Calculated properties

According to r2SCAN, Sr₇Al₄Sn₉ [Fmm2, #42] has a plasma energy ħω_p of 1.84 eV, an rms band velocity at the Fermi level of 3.30 ×10⁵ m/s, a λ × ρ_0 of 52.1 ×10⁻¹⁶ Ω m², a minimum plasma energy ħω_p of 1.35 eV, a maximum plasma frequency of 2.21 eV and a figure of merit ρλ along the optimal transport axis of 37.4 ×10⁻¹⁶ Ω m².
According to r2SCAN+rVV10, AgPtSe4 [Imma] has a plasma energy ħω_p of 1.89 eV, an rms band velocity at the Fermi level of 3.27 ×10⁵ m/s, a λ × ρ_0 of 48.3 ×10⁻¹⁶ Ω m², a minimum plasma energy ħω_p of 0.74 eV, a maximum plasma frequency of 2.82 eV and a figure of merit ρλ along the optimal transport axis of 22.3 ×10⁻¹⁶ Ω m².
At the r2SCAN+rVV10 level, La4BiSbS2 [P2/m] shows a plasma energy ħω_p of 3.19 eV, an rms band velocity at the Fermi level of 4.93 ×10⁵ m/s, a λ × ρ_0 of 25.0 ×10⁻¹⁶ Ω m², a minimum plasma energy ħω_p of 3.06 eV, a maximum plasma frequency of 3.28 eV and a figure of merit ρλ along the optimal transport axis of 23.2 ×10⁻¹⁶ Ω m².
At the r2SCAN level, ZrCo3B2 [R-3m] shows a plasma energy ħω_p of 3.16 eV, an rms band velocity at the Fermi level of 3.27 ×10⁵ m/s, a λ × ρ_0 of 17.5 ×10⁻¹⁶ Ω m², a minimum plasma energy ħω_p of 2.31 eV, a maximum plasma frequency of 4.40 eV and a figure of merit ρλ along the optimal transport axis of 9.37 ×10⁻¹⁶ Ω m².
At the r2SCAN level, Sr₂Ca₃Ga₂ [C2/m, #12] shows a plasma energy ħω_p of 2.73 eV, an rms band velocity at the Fermi level of 3.45 ×10⁵ m/s, a λ × ρ_0 of 27.2 ×10⁻¹⁶ Ω m², a minimum plasma energy ħω_p of 1.28 eV, a maximum plasma frequency of 3.83 eV and a figure of merit ρλ along the optimal transport axis of 15.9 ×10⁻¹⁶ Ω m².
At the r2SCAN+rVV10 level, AuGeTe₂ [Pmm2, #25] shows a plasma energy ħω_p of 6.10 eV, an rms band velocity at the Fermi level of 10.4 ×10⁵ m/s, a λ × ρ_0 of 14.2 ×10⁻¹⁶ Ω m², a minimum plasma energy ħω_p of 5.78 eV, a maximum plasma frequency of 6.62 eV and a figure of merit ρλ along the optimal transport axis of 12.1 ×10⁻¹⁶ Ω m².
According to r2SCAN, Zr2V3Ru [R-3m] has a plasma energy ħω_p of 3.29 eV, an rms band velocity at the Fermi level of 2.74 ×10⁵ m/s, a λ × ρ_0 of 13.9 ×10⁻¹⁶ Ω m², a minimum plasma energy ħω_p of 3.04 eV, a maximum plasma frequency of 3.75 eV and a figure of merit ρλ along the optimal transport axis of 10.9 ×10⁻¹⁶ Ω m².
At the r2SCAN level, ScTiCu₄GaAl [P4/mmm, #123] shows a plasma energy ħω_p of 4.30 eV, an rms band velocity at the Fermi level of 6.31 ×10⁵ m/s, a λ × ρ_0 of 17.1 ×10⁻¹⁶ Ω m², a minimum plasma energy ħω_p of 4.29 eV, a maximum plasma frequency of 4.34 eV and a figure of merit ρλ along the optimal transport axis of 17.0 ×10⁻¹⁶ Ω m².
According to r2SCAN, NpPuN3 [C2/m] has a plasma energy ħω_p of 0.88 eV, an rms band velocity at the Fermi level of 1.12 ×10⁵ m/s, a λ × ρ_0 of 77.0 ×10⁻¹⁶ Ω m², a minimum plasma energy ħω_p of 0.76 eV, a maximum plasma frequency of 1.05 eV and a figure of merit ρλ along the optimal transport axis of 57.3 ×10⁻¹⁶ Ω m².
At the r2SCAN level, Ti₁₀Ge₆C [P3̄1m, #162] shows a plasma energy ħω_p of 2.14 eV, an rms band velocity at the Fermi level of 2.29 ×10⁵ m/s, a λ × ρ_0 of 27.0 ×10⁻¹⁶ Ω m², a minimum plasma energy ħω_p of 1.59 eV, a maximum plasma frequency of 2.95 eV and a figure of merit ρλ along the optimal transport axis of 16.4 ×10⁻¹⁶ Ω m².
At the r2SCAN level, Cr5SnS8 [Cm] shows a plasma energy ħω_p of 1.32 eV, an rms band velocity at the Fermi level of 2.80 ×10⁵ m/s, a λ × ρ_0 of 91.3 ×10⁻¹⁶ Ω m², a minimum plasma energy ħω_p of 0.15 eV, a maximum plasma frequency of 2.20 eV and a figure of merit ρλ along the optimal transport axis of 33.9 ×10⁻¹⁶ Ω m².
At the r2SCAN level, Ag₂Ga₂Sn [P4/mbm, #127] shows a plasma energy ħω_p of 7.09 eV, an rms band velocity at the Fermi level of 10.5 ×10⁵ m/s, a λ × ρ_0 of 10.8 ×10⁻¹⁶ Ω m², a minimum plasma energy ħω_p of 6.30 eV, a maximum plasma frequency of 8.46 eV and a figure of merit ρλ along the optimal transport axis of 7.75 ×10⁻¹⁶ Ω m².
According to r2SCAN, CaIrGaSn [Amm2] has a plasma energy ħω_p of 4.34 eV, an rms band velocity at the Fermi level of 6.33 ×10⁵ m/s, a λ × ρ_0 of 17.1 ×10⁻¹⁶ Ω m², a minimum plasma energy ħω_p of 3.23 eV, a maximum plasma frequency of 5.36 eV and a figure of merit ρλ along the optimal transport axis of 11.5 ×10⁻¹⁶ Ω m².
According to r2SCAN, BaSrF₂ [R3̄m, #166] has a plasma energy ħω_p of 1.34 eV, an rms band velocity at the Fermi level of 3.16 ×10⁵ m/s, a λ × ρ_0 of 94.2 ×10⁻¹⁶ Ω m², a minimum plasma energy ħω_p of 1.04 eV, a maximum plasma frequency of 1.47 eV and a figure of merit ρλ along the optimal transport axis of 81.5 ×10⁻¹⁶ Ω m².
According to r2SCAN, IrAl₂ [Cmcm, #63] has a plasma energy ħω_p of 4.39 eV, an rms band velocity at the Fermi level of 7.99 ×10⁵ m/s, a λ × ρ_0 of 21.1 ×10⁻¹⁶ Ω m², a minimum plasma energy ħω_p of 2.36 eV, a maximum plasma frequency of 6.82 eV and a figure of merit ρλ along the optimal transport axis of 9.15 ×10⁻¹⁶ Ω m².
According to r2SCAN, Ba₂CuAu₆Ge [R3̄m, #166] has a plasma energy ħω_p of 4.08 eV, an rms band velocity at the Fermi level of 5.91 ×10⁵ m/s, a λ × ρ_0 of 19.7 ×10⁻¹⁶ Ω m², a minimum plasma energy ħω_p of 3.22 eV, a maximum plasma frequency of 4.45 eV and a figure of merit ρλ along the optimal transport axis of 16.8 ×10⁻¹⁶ Ω m².
At the r2SCAN level, La₂PdGe₃ [Fmmm, #69] shows a plasma energy ħω_p of 2.55 eV, an rms band velocity at the Fermi level of 3.11 ×10⁵ m/s, a λ × ρ_0 of 25.6 ×10⁻¹⁶ Ω m², a minimum plasma energy ħω_p of 2.40 eV, a maximum plasma frequency of 2.72 eV and a figure of merit ρλ along the optimal transport axis of 22.9 ×10⁻¹⁶ Ω m².
According to r2SCAN, Sc₂ZrInN [P4/mmm, #123] has a plasma energy ħω_p of 3.59 eV, an rms band velocity at the Fermi level of 4.24 ×10⁵ m/s, a λ × ρ_0 of 16.4 ×10⁻¹⁶ Ω m², a minimum plasma energy ħω_p of 3.42 eV, a maximum plasma frequency of 3.90 eV and a figure of merit ρλ along the optimal transport axis of 14.9 ×10⁻¹⁶ Ω m².
According to r2SCAN, Mg8Pt2Au [Immm] has a plasma energy ħω_p of 5.66 eV, an rms band velocity at the Fermi level of 8.46 ×10⁵ m/s, a λ × ρ_0 of 13.4 ×10⁻¹⁶ Ω m², a minimum plasma energy ħω_p of 4.76 eV, a maximum plasma frequency of 6.31 eV and a figure of merit ρλ along the optimal transport axis of 11.4 ×10⁻¹⁶ Ω m².
At the r2SCAN level, Sr2LaZn2 [P4/mbm] shows a plasma energy ħω_p of 2.92 eV, an rms band velocity at the Fermi level of 3.87 ×10⁵ m/s, a λ × ρ_0 of 24.0 ×10⁻¹⁶ Ω m², a minimum plasma energy ħω_p of 2.54 eV, a maximum plasma frequency of 3.10 eV and a figure of merit ρλ along the optimal transport axis of 23.3 ×10⁻¹⁶ Ω m².
According to r2SCAN, Y3Mg [Immm] has a plasma energy ħω_p of 2.60 eV, an rms band velocity at the Fermi level of 2.81 ×10⁵ m/s, a λ × ρ_0 of 22.0 ×10⁻¹⁶ Ω m², a minimum plasma energy ħω_p of 2.24 eV, a maximum plasma frequency of 2.80 eV and a figure of merit ρλ along the optimal transport axis of 19.7 ×10⁻¹⁶ Ω m².
According to r2SCAN, HoRhIn₅ [P4/mmm, #123] has a plasma energy ħω_p of 4.94 eV, an rms band velocity at the Fermi level of 8.35 ×10⁵ m/s, a λ × ρ_0 of 17.9 ×10⁻¹⁶ Ω m², a minimum plasma energy ħω_p of 4.09 eV, a maximum plasma frequency of 5.31 eV and a figure of merit ρλ along the optimal transport axis of 15.8 ×10⁻¹⁶ Ω m².
At the r2SCAN level, NiRh₂Ir [I4/mmm, #139] shows a plasma energy ħω_p of 4.77 eV, an rms band velocity at the Fermi level of 3.39 ×10⁵ m/s, a λ × ρ_0 of 8.19 ×10⁻¹⁶ Ω m², a minimum plasma energy ħω_p of 3.76 eV, a maximum plasma frequency of 5.20 eV and a figure of merit ρλ along the optimal transport axis of 7.13 ×10⁻¹⁶ Ω m².
At the r2SCAN level, Hf₃FeGa₃Ge₂ [P6̄2m, #189] shows a plasma energy ħω_p of 2.71 eV, an rms band velocity at the Fermi level of 3.08 ×10⁵ m/s, a λ × ρ_0 of 24.8 ×10⁻¹⁶ Ω m², a minimum plasma energy ħω_p of 2.45 eV, a maximum plasma frequency of 2.82 eV and a figure of merit ρλ along the optimal transport axis of 23.6 ×10⁻¹⁶ Ω m².